Simulation summary

We ran r2SCAN on TiMoGa6 in I41/amd and found that its cell volume (Z = 4) is 482.2 Å³.

When orthorhombic SrYSi3 in No. 63 is calculated with r2SCAN, the cell volume (Z = 4) is 442.0 Å³.

We ran HSE06 on monoclinic BaBiO3 in No. 12 and found that its cell volume is 328.5 Å³, its number of atoms in the cell is 20 and its volume per atom is 16.42 Å³.

When Rb2CaZn2Se2S2 in Cm is calculated with LDA, the cell volume is 445.5 Å³ and the number of formula units Z is 2.

We ran HSE06 on Ag3PSe4 in P-43m and found that its cell volume (8 atoms) is 205.3 Å³.

We ran r2SCAN on half-Heusler MnIrSb and found that its cell volume (Z = 4) is 228.6 Å³.

We ran PBEsol on tetragonal GeS2 in No. 122 and found that its cell volume is 281.3 Å³ and its number of atoms in the cell is 12.

When orthorhombic Sc4AlN5 in No. 71 is calculated with PET-OMAD-S (machine-learned potential), the cell volume is 212.3 Å³, the number of formula units Z is 2 and the volume per atom is 10.62 Å³.

We ran r2SCAN on monoclinic Sn3Ag4In5 in No. 8 and found that its cell volume (Z = 2) is 547.3 Å³.

We ran r2SCAN+rVV10 on HfTe5 in Cmcm and found that its cell volume (24 atoms) is 807.1 Å³.

We ran LDA on orthorhombic Ag2CdGeS4 in No. 31 and found that its cell volume is 349.0 Å³ and its number of formula units Z is 2.

We ran r2SCAN on orthorhombic NbVC in No. 62 and found that its cell volume (12 atoms) is 150.2 Å³.

We ran r2SCAN+rVV10 on Li3CaVN3 in R-3 and found that its cell volume (hexagonal axes, Z = 6) is 536.2 Å³ and its volume per atom is 11.17 Å³.

When LiTcO4 in Fd-3m is calculated with r2SCAN, the cell volume (48 atoms) is 643.2 Å³.

We ran PBEsol on Mg2InGa in P4/mmm and found that its cell volume (4 atoms) is 82.05 Å³.

We ran r2SCAN on tetragonal Na2BeGeS4 in No. 82 and found that its cell volume (16 atoms) is 331.4 Å³.